First-principles data

formula; space group; case; theory; remark; result
MgLa₁₂In₃; P4/mmm, #123; neutral La vacancy (site 1 of 5), 32-atom cell; r2SCAN+SOC; -; average DOS within approximately ±0.4 eV of the Fermi level 1.156 states/eV per atom
PbMg3(CO3)4; R32; -; DFT (r2SCAN); -; enthalpy of formation -2.02 eV per atom
SrCu2Zn2; C2/c; -; DFT (r2SCAN); -; N(E_F) 0.42 per eV per atom
amorphous Ga₀.₆Al₀.₄O₁.₅ gate dielectric on GaN; -; -; r2SCAN with hybrid band edges; "a learned potential made the glass; this method failed a lab check: barrier for electrons"; electron injection barrier 1.032 eV
FeNi3; P-6m2; -; DFT (r2SCAN); -; "imaginary dielectric function ε_2 (interband only) at 0.5 eV 51; imaginary dielectric function ε_2 (interband only) at 0.75 eV 40; imaginary dielectric function ε_2 (interband only) at 1 eV 32; imaginary dielectric function ε_2 (interband only) at 1.25 eV 34; imaginary dielectric function ε_2 (interband only) at 1.5 eV 36; imaginary dielectric function ε_2 (interband only) at 2 eV 23"
LaSn₂(110); Cmmm, #65; terminated by Sn over La and, on the other side, terminated by Sn over Sn and La; DFT (r2SCAN); -; "avg. surface energy γ_s 0.81 J/m²; average tensile surface stress (τ_11 + τ_22)/2 1.2 N/m"
MgNiO₃; R3̄, #148; -; r2SCAN+U + spin-orbit coupling; -; "a-axis electrical conductivity per relaxation time σ/τ of the undoped material at 900 K 0.00020 ×10¹⁸ per Ω m s; undoped electrical conductivity over relaxation time along the c axis at 900 K 0.00022 ×10¹⁸ per Ω m s"
Ti₃AuAl₂(100); Cmmm, #65; 7.8 Å film; SCAN+rVV10; -; average DOS within approximately ±0.2 eV of the Fermi level 0.997 states/eV per atom
CaBi₂O₄; C2/c, #15; Ni dopant on a Ca site, site 8f at 0.21 0.21 0.34, in the growth that favours it most; r2SCAN with HSE06 band edges; -; formation energy with the Fermi level at midgap 0.67 eV
SrAu₂ZnIn; I4̄m2, #119; -; DFT (r2SCAN); -; V/N 23.1 Å³ per atom
Mn5Si3-type Ti₅Si₃; -; elements: metals; DFT (r2SCAN); -; lowest energy change on exchanging the positions of two dissimilar atoms 4.47 eV
TaRhIrAl; I4̄m2, #119; -; DFT (r2SCAN); -; bulk modulus K 257 GPa
Cu₂TiS₃; P2₁/m, #11; -; r2SCAN+rVV10 shifted to the HSE06 gap; -; "refractive index in the long-wavelength limit 3.13; clamped-ion dielectric permittivity ε(∞) 9.82; n(589 nm) 3.49; zero-frequency electronic birefringence Δn(0) 0.748; 589 nm birefringence 1.270; lowest photon energy with direct absorption coefficient α_dir ≥ 1 μm⁻¹ 1.27 eV"
K₂MoO₂(PO₄); Fmm2, #42; -; r2SCAN+U; -; "size of the Mo NMR quadrupolar coupling C_Q 5.57 MHz; highest nuclear quadrupole resonance frequency of molybdenum 1.64 MHz; V_zz(P) -0.49 ×10²¹ V/m²; EFG asymmetry (P) 0.87"
BaRe₂O₈·H₂O; P1̄, #2; -; DFT (r2SCAN); -; electron effective mass 19.00 mₑ
ScBr₃; R3̄, #148; n-type carriers; HSE06 + spin-orbit coupling; -; "Seebeck coefficient α for a doping density of 1e+18/cm³ at 600 K -812 μV/K; Seebeck coefficient α for a doping density of 1e+19/cm³ at 600 K -614 μV/K; Seebeck coefficient α for a doping density of 1e+20/cm³ at 600 K -415 μV/K; Seebeck coefficient α for a doping density of 1e+21/cm³ at 600 K -216 μV/K"
Y₄Cu₃O₄S₄; I4̄2m, #121; -; DFT (r2SCAN); -; resistivity–mean free path product along the worst axis 152 ×10⁻¹⁶ Ω m²
CeSBr3; C2/m; -; r2SCAN+U; -; V/N 31.0 Å³ per atom
Mo2GaC MAX phase; P63/mmc; -; linear response in PBEsol; -; electron-phonon coupling strength 0.71
crystalline MoTa on top of amorphous ZrO₂; -; -; r2SCAN with HSE06 band edges; "a learned potential made the glass; doubtful"; φ_Bp 3.998 eV
Y4PS2; C2/m; -; DFT (r2SCAN); -; "Drude plasma energy ħΩ_p 2.35 eV; RMS Fermi velocity 3.39 ×10⁵ m/s; electrical resistivity times electron MFP 31.9 ×10⁻¹⁶ Ω m²; plasma frequency along the direction where it is lowest 2.10 eV; plasma frequency along the direction where it is highest 2.64 eV; resistivity–mean free path product along the best axis 24.8 ×10⁻¹⁶ Ω m²"
ordered Ba₃Sb₀.₅P₁.₅; I4̄2d, #122; -; an estimate of the branch point (r2SCAN+rVV10); -; E_BP − E_VBM 0.43 eV
MgAu₅Sn; P4/mmm, #123; -; HSEsol; -; V/N 18.9 Å³ per atom
Al₇PAs₂Sb₄; R3m, #160; at 6 GPa; r2SCAN0; -; theoretical band-gap energy 1.86 eV